When CaNiIn₂ (Cmcm) is calculated with r²SCAN, the λ_dip (reflectance) is 650 nm and the R at the reflectance dip is 48 %.
We ran r²SCAN on Sr₂NiAg (Amm2) and found that its λ_dip (reflectance) is 600 nm and its R at the reflectance dip is 52 %.
When CaCu₂AgAs₂ (P-3m1) is calculated with r²SCAN, the λ_dip (reflectance) is 600 nm and the R at the reflectance dip is 30 %.
We ran r2SCAN+rVV10 on Y₄P₃ (R-3m) and found that its λ_dip (reflectance) is 570 nm and its R at the reflectance dip is 21 %.
When Ca₂Pd₃Bi₄ (I4/mmm) is calculated with r2SCAN+rVV10, the λ_dip (reflectance) is 490 nm and the R at the reflectance dip is 38 %.
When CaZnGa (C2/m) is calculated with r²SCAN, the λ_dip (reflectance) is 400 nm and the R at the reflectance dip is 51 %.
We ran r²SCAN on Th₂NiB₁₀ (Pbam) and found that its λ_dip (reflectance) is 510 nm and its R at the reflectance dip is 31 %.
We ran r²SCAN on Ag₃TeSe (R32) and found that its λ_dip (reflectance) is 490 nm and its R at the reflectance dip is 27 %.